Simulation summary

formula & space group & case & method & result \\
\hline
EuCdB5O10 & P21/c & - & r2SCAN & vibrational free energy (50 K) 112 meV/atom; vibrational free energy (100 K) 111 meV/atom; vibrational free energy (200 K) 105 meV/atom; vibrational free energy (298 K) 95 meV/atom; vibrational free energy (600 K) 35 meV/atom; vibrational free energy (1000 K) -93 meV/atom \\
face-centered cubic Li & - & - & r2SCAN & mean interband ε2 from 800 to 2500 nm 0.00 \\
Hg(NH2)Cl & Pmma & electrons & HSE06 with spin–orbit coupling & Seebeck coefficient at 900 K (doping 1e+18 per cm³) -565 μV/K; Seebeck coefficient at 900 K (doping 1e+19 per cm³) -367 μV/K; Seebeck coefficient at 900 K (doping 1e+20 per cm³) -180 μV/K \\
Nb2CrIr9 & P4/mmm, No. 123 & - & r²SCAN with spin–orbit coupling & spin magnetisation 0.10 T \\
monolayer BiOCl on Cu(111) & - & - & r²SCAN+rVV10 & unrelaxed work of separation 0.414 J/m²; spacing 2.667 Å; work function of the contact 4.879 eV; change of vacuum level on adding the sheet -0.491 eV \\
CsCr2Cl6 & P-31m, No. 162 & - & r²SCAN+U+rVV10 & energy above hull 62 meV/atom; density 2.80 g/cm³ \\
La2ZnO2 & I4/mmm, No. 139 & - & r2SCAN & resistivity at 300 K of a square wire 8 nm wide in r2SCAN, with any correction for spin-orbit coupling 55.6 μΩ cm; Drude lifetime of the electrons at 300 K in r2SCAN, with any correction for spin-orbit coupling 6.3 fs; phonon-limited resistivity at 77 K by Ziman's formula in r2SCAN, with any correction for spin-orbit coupling 13.06 μΩ cm; plasma energy in r2SCAN, with any correction for spin-orbit coupling 3.45 eV; rise of the phonon-limited resistivity with temperature at 300 K 0.355 % per K; ratio of the highest to the lowest resistivity by direction in r2SCAN, with any correction for spin-orbit coupling 5.06 \\
AuGaSb & P-1 & - & r2SCAN & states at the Fermi level per eV per atom of its element (Au 5d) 0.080; states at the Fermi level per eV per atom of its element (Ga 4s) 0.097; states at the Fermi level per eV per atom of its element (Ga 4p) 0.25; states at the Fermi level per eV per atom of its element (Sb 5s) 0.040; states at the Fermi level per eV per atom of its element (Sb 5p) 0.37 \\
Ra2MoF8 & C2/m & - & r²SCAN+U & hole mass (along c) 7.6 m_e \\
Zn2Ti3O8 & P4_332, No. 212 & calculated at 600 K & r2SCAN & cubic forces at classical thermal displacements percent of harmonic 22; four phonon percent of heat carrying phonons scattering 14; tunnelling percent of conductivity 22 \\
K3Ru2Br9 & P63/m & - & r²SCAN+rVV10 & energy above hull 0.0 meV/atom; cohesive energy 3.20 eV/atom; density 4.29 g/cm³ \\
Ag4Au & C2/m, No. 12 & - & r2SCAN & states at Fermi level with spin-orbit coupling 0.25 per eV per atom \\
Sc2CoIrGa4 & Amm2, No. 38 & - & r2SCAN & nearest neighbours (Co–Ga) 2.44 Å; nearest neighbours (Ir–Ga) 2.53 Å; nearest neighbours (Sc–Co) 2.67 Å; nearest neighbours (Sc–Ir) 2.72 Å \\
CsFeO2 & P2_12_12_1, No. 19 & - & r²SCAN+U & shear modulus 25 GPa; Young's modulus 64 GPa \\
RbLiPbCl6 & P312, No. 149 & - & r²SCAN+rVV10 & volume 30 Å³/atom \\
Sc2S3 & C2/m, No. 12 & - & HSE06 with spin–orbit coupling & undoped conductivity over relaxation time (900 K) 6.5e-05 ×10¹⁸ per Ω m s \\